## tetragonal Na4VS4 [No. 121]
r2SCAN+rVV10 shifted to the HSE06 gap results
calculated absorption threshold measured from the band-gap energy: 0.83 eV
absorption threshold for vertical transitions at α = 10 μm⁻¹: 2.95 eV
coefficient of direct absorption for 589 nm light: 0.00 per μm
ideal solar cell efficiency for a 0.5 μm thick absorber with direct absorption only: 5.4 %

## wurtz-stannite Ag2CdGeS4, n-type carriers
HSE06 + spin-orbit coupling results
maximum PF/τ at 300 K: 1.7 ×10¹⁰ W/(m K² s)
maximum PF/τ at 600 K: 4.8 ×10¹⁰ W/(m K² s)
maximum PF/τ at 900 K: 8.4 ×10¹⁰ W/(m K² s)

## orthorhombic Cs2Cu2HfTe4 [No. 21]
r2SCAN+rVV10 shifted to the HSE06 gap results
n_∞: 2.50
electronic part of the relative permittivity (ε_el): 6.27
refractive index at a wavelength of 589 nm: 2.76
Δn (long-wavelength limit): 0.111
optical anisotropy Δn (589 nm): 0.160
absorption threshold for vertical transitions at α = 1 μm⁻¹: 2.50 eV

## monoclinic V2O5 [No. 12]
DFT-r2SCAN results
single-crystal elastic constant C44: 25.9 GPa
single-crystal elastic constant C55: 35.0 GPa
single-crystal elastic constant C66: 49.1 GPa
single-crystal elastic constant C15: 8.7 GPa
single-crystal elastic constant C25: -3.1 GPa
single-crystal elastic constant C35: -3.4 GPa

## cobalt aluminide (110) on top of corundum-type alumina(01−12)
r2SCAN+rVV10 results
interlayer distance at the interface: 1.96 Å

## monoclinic K2(OH)Br [No. 11], O-site vacancy (V_O), at the allowed chemical potentials that minimize its formation energy
r2SCAN with HSE06 band edges results
remark: further charges may be stable
defect formation energy at mid-gap: 0.35 eV

## hexagonal TbAlB4 [No. 191]
DFT-r2SCAN results
plasma energy ħω_p (r2SCAN): 5.37 eV
300 K resistivity of 8-nm-wide square nanowires calculated with the r²SCAN functional: 24.5 μΩ cm
phonon-limited resistivity at 77 K from the Ziman formula (r2SCAN): 1.98 μΩ cm
τ_Drude (300 K, r2SCAN): 9.8 fs
relative temperature coefficient of the electron-phonon resistivity, d(ln ρ)/dT, at 300 K: 0.446 % per K
r2SCAN electrical resistivity anisotropy ratio (max/min): 1.56

## tetragonal MgAs2 [No. 98]
DFT-r2SCAN results
frequency of the lowest Γ-point optical mode (negative values denote imaginary frequencies): 84.87 cm^-1
average κ_L at 300 K: 6.910 W/m-K
in-plane (⊥ c) lattice thermal conductivity at 300 K: 5.961 W/m-K
c-axis phonon thermal conductivity κ_ph at T = 300 K: 8.808 W/m-K
average lattice thermal conductivity of the isotopically pure crystal at 300 K: 6.975 W/m-K

## Ga3Al2P2Sb3 [R3m], +0.5% biaxial strain in the (0001) plane
DFT-PBEsol results
frequency of the lowest Γ-point optical mode (negative values denote imaginary frequencies): 34.81 cm^-1

## tetragonal K2MgCrF6 [No. 139]
DFT-HSE06 results
calculated smallest direct gap: 4.26 eV

## triclinic CaMg5(CO3)(PO4)3(OH) [No. 2]
r2SCAN+rVV10 results
modulus of rigidity (G): 59.9 GPa
elastic modulus (E): 149 GPa
Poisson's ratio: 0.24
ρ_calc: 3.06 g/cm3
inverse volume compressibility: 93.9 GPa
universal anisotropic index: 0.23
measured: density 3.01 g/cm³ (heneuite, calculated from X-ray cell)

## Cs2ZnCl4 [Pnma]
r2SCAN+rVV10 results
bulk modulus: 16 GPa

## amorphous AlN, Hf on Al's site
DFT-HSE06 results
remark: this method failed its lab check in oxides; a learned potential made the glass; the carrier often lies away from the defect
SD of the (+1/-1) level above E_V over sites: 0.14 eV

## hexagonal Tl3PO4 [No. 173]
DFT-r2SCAN results
modulus of rigidity (G): 11 GPa
elastic modulus (E): 26 GPa

## Cu3AsS4 [I-42m], interstitial S, in the growth that favours it most
r2SCAN with HSE06 band edges results
remark: further charges may be stable
defect formation energy at mid-gap: 2.19 eV

## monoclinic Ag2IrF6 [No. 12]
DFT-r2SCAN results
remark: has imaginary modes
most imaginary phonon frequency: -595 cm^-1